According to DFT (r2SCAN), a (110) slab of Gd$_{2}$Cu$_{2}$In (P4/mbm, tetragonal) (half a layer of Gd termination above 2 In) has a work function of 3.76 eV.
At the DFT (PBEsol) level, a (110) slab of RuCuAl$_{2}$ (Fm$\bar{3}$m, cubic) (film thickness 6.3 Å) shows a work function of 4.80 eV.
At the DFT (r2SCAN) level, a (001) slab of β-V$_{4}$As$_{3}$ (As termination above V and As) shows a work function of 4.43 eV.
According to r2SCAN+rVV10, a (101) slab of In$_{4}$Se$_{3}$S$_{2}$ (C2/m, monoclinic) (In$_{4}$Se$_{3}$S$_{2}$ termination above In$_{4}$Se$_{3}$S$_{2}$) has a work function of 4.71 eV.
At the DFT (r2SCAN) level, the (10-11) surface of Nb2Co3Ga (P63/mmc) shows a work function of 3.96 eV.
At the DFT (r2SCAN) level, the (110) surface of Ta2TcOs (Fm-3m) shows a work function of 4.72 eV.
According to hybrid DFT (HSE06), a (100) slab of Y$_{2}$IrSi$_{2}$ (P4/mbm, tetragonal) (film thickness 12.9 Å) has a work function of 3.41 eV.
According to r2SCAN+rVV10, a (001) slab of Ba$_{2}$MnPd$_{3}$Sb$_{4}$ (P$\bar{4}$m2, tetragonal) (half a layer of Ba termination above Pd) has a work function of 1.73 eV.
At the DFT (r2SCAN) level, the (112) surface of YWN2 (Pnma) shows a work function of 3.87 eV.
At the DFT (PBEsol) level, a (101) film of Co3Ni2Al5 (about 11 Å thick ({510} on the underlying cubic axes)) shows a work function of 4.19 eV.
According to DFT (r2SCAN), a (111) slab of rock salt scandium monophosphide (half a layer of Sc termination above P) has a work function of 2.24 eV.
According to DFT (r2SCAN), a (10$\bar{1}$1) slab of YIr$_{3}$B$_{2}$ (P6/mmm, hexagonal) (B termination above YIr$_{2}$) has a work function of 3.98 eV.
At the DFT (r2SCAN) level, a (113) slab of Ti$_{13}$S$_{24}$ (P$\bar{1}$, triclinic) (TiS$_{2}$ (out of Ti$_{7}$S$_{12}$) termination above Ti$_{3}$S$_{7}$ (out of Ti$_{6}$S$_{12}$), Ti$_{6}$S$_{10}$ (out of Ti$_{7}$S$_{12}$) and Ti$_{6}$S$_{12}$) shows a work function of 5.42 eV.
According to DFT (r2SCAN), the (0001) surface of Ta4Zn3 (P6/mmm) (ending in Ta over 2 Ta) has a work function of 3.97 eV.
According to DFT (r2SCAN), a (0001) slab of dichromium tritelluride (P$\bar{3}$1c, trigonal) (half a layer of Cr termination above 3 Te) has a work function of 4.68 eV.
According to DFT (r2SCAN), a (201) slab of LaMg$_{4}$Ag$_{2}$ (P4$_{2}$/mnm, tetragonal) has a work function of 3.58 eV.
At the DFT (r2SCAN) level, the (001) surface of LaAgIn5 (P4/mmm) (ending in 2 In over Ag) shows a work function of 4.24 eV.
According to DFT (PBEsol), the (11-20) surface of TaW2MoP4 (P-6m2) (6.5 Å film) has a work function of 4.56 eV.
At the DFT (r2SCAN) level, a (110) slab of Ta$_{2}$CrB$_{2}$ (P4/mbm, tetragonal) (Ta termination above 2 Cr) shows a work function of 4.74 eV.
According to DFT (r2SCAN), a (3$\bar{1}$$\bar{2}$1) slab of Sc$_{4}$Ir$_{3}$ (R$\bar{3}$, rhombohedral) has a work function of 3.06 eV.
At the DFT (r2SCAN) level, a (10$\bar{1}$) slab of Ni$_{4}$Ge$_{3}$Si (Pm, monoclinic) (half a layer of Ge termination above Ge and Ni) shows a work function of 4.69 eV.
At the DFT (r2SCAN) level, a (010) slab of RhNiCu$_{2}$ (C2/m, monoclinic) (film thickness 7.7 Å) (remark: doubtful) shows a work function of 4.50 eV.
According to DFT (r2SCAN), a (0001) slab of CoSn-type RhPb (2 Pb termination above Rh$_{3}$Pb) has a work function of 4.09 eV.
According to PBEsol+SOC, a (110) slab of RuCoGaGe (F$\bar{4}$3m, cubic) (film thickness 4.2 Å) has a work function of 4.86 eV.